{"compound": "Sr2Zn3InAl4", "space_group": "#21", "system": "substitutional gallium impurity at the zinc site (4-fold site), 1/9 substitution", "method": "r²SCAN+rVV10", "DOS within ~0.4 eV of EF [states/eV per atom]": 0.303}
{"compound": "A15 W3Si", "method": "MS2", "DOS within ~0.4 eV of EF [states/eV per atom]": 0.421}
{"compound": "C6H12AgN2O8", "space_group": "#2", "system": "under 2 GPa", "method": "r²SCAN+D3(BJ)", "remark": "doubtful: the average over energy may be far from the value at the Fermi level itself, and can even change the other way", "DOS within ~0.4 eV of EF [states/eV per atom]": 0.097}
{"compound": "Ir2In2B", "space_group": "#12", "method": "PBEsol", "DOS within ~0.4 eV of EF [states/eV per atom]": 0.328}
{"compound": "ZrNi6Al", "space_group": "#123", "system": "substitutional copper impurity at the nickel site (next to 4 Al and 8 Ni), 1/24 substitution", "method": "HSE06", "DOS within ~0.4 eV of EF [states/eV per atom]": 0.337}
{"compound": "Cu3Au-type PtNi3", "system": "substitutional copper impurity at the nickel site, 1/24 substitution", "method": "r2SCAN", "DOS within ~0.4 eV of EF [states/eV per atom]": 1.105, "DOS spin polarization near EF [%]": -71.61, "total magnetization of the cell [Bohr magnetons]": 22.34, "largest on-site spin moment [Bohr magnetons]": 0.941}
{"compound": "V2Pt2SSe7", "space_group": "Pm", "system": "neutral S-on-Se antisite (site 7 of 7), 24-atom cell", "method": "rVV10", "DOS within ~0.4 eV of EF [states/eV per atom]": 0.447, "DOS spin polarization near EF [%]": 50.60, "total magnetization of the cell [Bohr magnetons]": 3.821, "largest on-site spin moment [Bohr magnetons]": 1.116}
{"compound": "LaCuIn3", "space_group": "#42", "method": "PBEsol", "DOS within ~0.4 eV of EF [states/eV per atom]": 0.340}
{"compound": "Sc6As5Se", "space_group": "C2/m", "system": "neutral Se-on-As antisite (site 3 of 3), 36-atom cell", "method": "HSE06", "DOS within ~0.4 eV of EF [states/eV per atom]": 0.204}
{"compound": "BaPdZn2", "space_group": "#160", "system": "substitutional mercury impurity at the zinc site (site 2 of 2), 1/16 substitution", "method": "HSE06", "DOS within ~0.4 eV of EF [states/eV per atom]": 0.438}
{"compound": "SrCu7O12", "space_group": "#204", "system": "neutral copper vacancy (4-fold site), 40-atom host supercell", "method": "r²SCAN+D3(BJ)", "DOS within ~0.4 eV of EF [states/eV per atom]": 0.530}
{"compound": "Mg2Pt9Ru", "space_group": "P4/mmm", "method": "PBEsol", "DOS within ~0.4 eV of EF [states/eV per atom]": 0.961, "polycrystalline shear modulus in the Voigt-Reuss-Hill approximation [GPa]": 99.70, "Hill-averaged Young's modulus [GPa]": 262.3, "C11 [GPa]": 338.3, "C12 [GPa]": 189.6, "C13 [GPa]": 186.5}
{"compound": "V3S4", "space_group": "#12", "method": "PBEsol", "DOS within ~0.4 eV of EF [states/eV per atom]": 0.604, "DOS spin polarization near EF [%]": 10.47, "largest on-site spin moment [Bohr magnetons]": 1.280}
{"compound": "Ta4NbMo2", "space_group": "#65", "method": "HSE06", "DOS within ~0.4 eV of EF [states/eV per atom]": 0.658, "polycrystalline shear modulus in the Voigt-Reuss-Hill approximation [GPa]": 48.84, "Hill-averaged Young's modulus [GPa]": 136.3, "Ta4Nb3–Ta4Mo3 mixing energy (P6/mmm endmembers as reference) [meV per atom]": -9.083, "Poisson's ratio (Hill)": 0.395, "longitudinal sound speed in the polycrystalline material [km/s]": 4.565}
{"compound": "WV2Re2Al", "space_group": "Pm", "system": "2 + 2 superlattice", "method": "rMS-RPBEl", "DOS within ~0.4 eV of EF [states/eV per atom]": 0.574}
{"compound": "V4Ni3", "space_group": "#191", "method": "HSE06", "DOS within ~0.4 eV of EF [states/eV per atom]": 0.702}